| formula | symmetry | case | theory | remark | result |
|---|---|---|---|---|---|
| ZrTi2InB | P4/mmm | - | HISS | - | lowest optical phonon at the zone centre (negative if imaginary) 122.9 cm⁻¹ |
| H2HgF4 | C2/m | at 1.5 gigapascals | r2SCAN+D3(BJ) | - | lowest optical phonon at the zone centre (negative if imaginary) 93.40 cm⁻¹ |
| Ba2IrZnO6 | Fm-3m | - | GGA-PBEsol | not the ground state | lowest optical phonon at the zone centre (negative if imaginary) 101.6 cm⁻¹ |
| La2CdO2 | I4/mmm | on the lattice of La2ZnO2 | PET-OMat-S (machine-learned potential) | - | lowest optical phonon at the zone centre (negative if imaginary) 75.68 cm⁻¹ |
| Cu2ZnGeS2Te2 | Fmm2 | at 4 gigapascals | PET-OMat-S (machine-learned potential) | - | lowest optical phonon at the zone centre (negative if imaginary) 47.17 cm⁻¹ |
| ZnFe7N2 | I4/mmm | - | PET-OMat-S (machine-learned potential) | - | lowest optical phonon at the zone centre (negative if imaginary) 57.97 cm⁻¹ |
| cubic Laves phase TiCo2 | - | - | SG4 | - | lowest optical phonon at the zone centre (negative if imaginary) 12.98 cm⁻¹ |
| ScAlN2 | P4/nmm | - | HSE | doubtful: two programs disagree under PBEsol | lowest optical phonon at the zone centre (negative if imaginary) 111.1 cm⁻¹ |
| Cs3SeO4H | P-43m | - | AM05 | - | lowest optical phonon at the zone centre (negative if imaginary) 30.00 cm⁻¹; mean electronic relative permittivity 2.689; long-wavelength refractive index (mean over directions) 1.640; birefringence (extraordinary less ordinary index) 0.000 |
| NbRh2Co | Ama2 | - | r²SCAN | - | lowest optical phonon at the zone centre (negative if imaginary) 115.3 cm⁻¹ |
| Sr2ZnO3 | Pnma | - | rigid-ion Morse (force field) | - | lowest optical phonon at the zone centre (negative if imaginary) 46.71 cm⁻¹ |
| MoCoGe | Pnma | - | MACE-MPA-0 (machine-learned potential) | - | lowest optical phonon at the zone centre (negative if imaginary) 68.96 cm⁻¹ |